MACE-MPA-0 (machine-learned potential) run on Ag1 Ni5 Sn2 in Amm2 finished: lowest optical phonon frequency at Γ (imaginary shown as negative) = 63.77 1/cm
BEEF-vdW run on Be3 S3 Se1 Zn1 in R3m finished: lowest optical phonon frequency at Γ (imaginary shown as negative) = 52.52 1/cm
r²SCAN run on Eu4 Se1 Te3 in R-3m finished: lowest optical phonon frequency at Γ (imaginary shown as negative) = 48.28 1/cm
r²SCAN run on C5 Pb1 Si4 in I-4m2 finished: lowest optical phonon frequency at Γ (imaginary shown as negative) = 107.8 1/cm, average lattice thermal conductivity at 300 K = 132.3 W/m-K, basal-plane (⊥ c) lattice thermal conductivity at T = 300 K = 172.7 W/m-K, isotropic average of the lattice thermal conductivity tensor at 300 K in the absence of isotopic disorder = 143.1 W/m-K
GGA-PBEsol run on Pb3 S2 Se4 Sn3 in C2, biaxially strained by -1% in the (010) plane finished: lowest optical phonon frequency at Γ (imaginary shown as negative) = 34.24 1/cm
GGA-PBEsol run on hcp elemental ruthenium, [0001] axis strained uniaxially by -1.5% finished: lowest optical phonon frequency at Γ (imaginary shown as negative) = 207.2 1/cm
r²SCAN run on Pb1 S1 Se1 Sn1 in R3m finished: lowest optical phonon frequency at Γ (imaginary shown as negative) = 35.26 1/cm
r²SCAN run on Ge3 Si5 in R3m, [0001] axis strained uniaxially by +0.8% finished: lowest optical phonon frequency at Γ (imaginary shown as negative) = 64.66 1/cm
r²SCAN run on Mn1 Ni7 in Fm-3m, biaxially strained by -0.75% in the (001) plane finished: lowest optical phonon frequency at Γ (imaginary shown as negative) = 139.6 1/cm
r²SCAN run on Mo1 Ta2 in Cmcm finished: lowest optical phonon frequency at Γ (imaginary shown as negative) = 115.8 1/cm
PET-OMAD-S (machine-learned potential) run on Al1 H5 Rb2 in P4/mmm finished: lowest optical phonon frequency at Γ (imaginary shown as negative) = 72.27 1/cm
HSE run on Ga3 Rh1 Si2 Y3 in P-62m finished: lowest optical phonon frequency at Γ (imaginary shown as negative) = 129.3 1/cm
r²SCAN run on BaCuSn3 in I4mm finished: lowest optical phonon frequency at Γ (imaginary shown as negative) = 67.83 1/cm
SOGGA run on Ba2CN2BrI in Cm, at 6 GPa finished: lowest optical phonon frequency at Γ (imaginary shown as negative) = 61.80 1/cm, ⟨ε_∞⟩ = 4.202, directionally averaged long-wavelength refractive index = 2.050
HSE run on Li2 Se4 Si1 Zn1 in I-4 finished: lowest optical phonon frequency at Γ (imaginary shown as negative) = 70.89 1/cm
r²SCAN run on Co2NiSn in P4/mmm, on the lattice of Co2NiGa finished: lowest optical phonon frequency at Γ (imaginary shown as negative) = 169.0 1/cm
GGA-PBEsol run on CdIn2SiO6 in R3, +2.25% biaxial strain in the (0001) plane finished: lowest optical phonon frequency at Γ (imaginary shown as negative) = 91.70 1/cm, ⟨ε_∞⟩ = 4.956, directionally averaged long-wavelength refractive index = 2.226, double refraction (n_e − n_o) = -0.082
GGA-PBEsol run on Ba1 Pt1 Se6 in P-1 finished: lowest optical phonon frequency at Γ (imaginary shown as negative) = 29.68 1/cm
r²SCAN run on Al3 Cu1 Ru2 in Cmmm finished: lowest optical phonon frequency at Γ (imaginary shown as negative) = 138.8 1/cm
MACE-MPA-0 (machine-learned potential) run on Ge1 In2 Sn1 Te4 in P2/m finished: lowest optical phonon frequency at Γ (imaginary shown as negative) = 30.99 1/cm
GGA-PBEsol run on Cu1 In1 Se3 Zn1 in Cm finished: lowest optical phonon frequency at Γ (imaginary shown as negative) = 51.36 1/cm
HSE06+D3(BJ) run on Br4 Ga1 Hg1 in P-1 finished: lowest optical phonon frequency at Γ (imaginary shown as negative) = 21.44 1/cm
PET-OMat-S (machine-learned potential) run on S1 Sc2 Te1 in R3m, biaxially strained by +2% in the (11-20) plane finished: lowest optical phonon frequency at Γ (imaginary shown as negative) = 128.4 1/cm
GGA-PBEsol run on Al1 Cu1 Ni1 Ta1 in F-43m finished: lowest optical phonon frequency at Γ (imaginary shown as negative) = 145.4 1/cm
PET-OMat-S (machine-learned potential) run on Co4CuAgAl2 in Cmmm, +3% biaxial strain in the (001) plane finished: lowest optical phonon frequency at Γ (imaginary shown as negative) = -25.48 1/cm
optB88-vdW run on Ba2 Cd1 H6 in Fm-3m finished: lowest optical phonon frequency at Γ (imaginary shown as negative) = 97.44 1/cm
MACE-MPA-0 (machine-learned potential) run on Ag1 Ga1 Zr4 in I422 finished: lowest optical phonon frequency at Γ (imaginary shown as negative) = 53.52 1/cm
GGA-PBEsol run on Ag1 Cu1 Pb1 S1 Se3 Sr1 in P1 finished: lowest optical phonon frequency at Γ (imaginary shown as negative) = 32.91 1/cm
GGA-PBEsol run on Hf1 Pd4 Zr1 in F-43m finished: lowest optical phonon frequency at Γ (imaginary shown as negative) = -81.72 1/cm
GGA-PBEsol run on As1 Ga1 Mo1 in P4/nmm finished: lowest optical phonon frequency at Γ (imaginary shown as negative) = 119.9 1/cm
r²SCAN run on Ag2 Lu1 in I4/mmm finished: lowest optical phonon frequency at Γ (imaginary shown as negative) = 114.0 1/cm, phonon-induced electrical resistivity parallel to the basal plane at 300 K = 7.671 uOhm cm, ρ_c (phonon-limited, 300 K) = 7.544 uOhm cm, electron-phonon coupling constant λ = 0.155, electron mean free path at 300 K = 22.94 nm
GGA-PBEsol run on Hg4 Mg1 Se4 Te1 in I-4m2, biaxially strained by +2.4% in the (001) plane finished: lowest optical phonon frequency at Γ (imaginary shown as negative) = 17.64 1/cm